Computed values

r2SCAN+SOC predicts that a (11-20)-oriented surface of Ti2GaC (space group R3m) (7.6 Å thick film) has a work function of 2.9 eV.
MACE-MPA-0 (machine-learned potential) gives Na2Hf2O5 (space group C2/m) (remark: without LO-TO splitting) a highest zone-center phonon of 763 cm-1.
r2SCAN+rVV10 gives Ba4AuBi2As2 (space group C2/m) a calculated band gap with spin-orbit coupling of 0.00 eV.
r2SCAN meta-GGA predicts that a (0001)-oriented surface of MoNiP8 (space group P-31c) (outermost layer P, subsurface 3 P) has a work function of 5.1 eV.
r2SCAN+rVV10 gives CsMgI3 (space group P63/mmc) a quadrupole coupling size (Mg) of 0.399 MHz, a highest NQR line (Mg) of 0.120 MHz, a field gradient Vzz (I) of -15.9 ×10²¹ V/m², a field gradient's asymmetry (I) of 0.48, a quadrupole coupling size (I) of 265 MHz and a highest NQR line (I) of 76.3 MHz.
r2SCAN+rVV10 gives C5H7N3O4 (space group P-1) an electrons per atom (filled shells, N 2p) of 2.7 and a band centre from the valence band top (filled shells, N 2p) of -4.86 eV.
DFT (PBEsol) predicts that příbramite (CuSbSe2) has a volume of 23 Å³/atom.
r2SCAN meta-GGA predicts that the (111) surface of V6MnGa (space group Pm-3) (ending in Ga over 3 V) has a work function of 4.0 eV.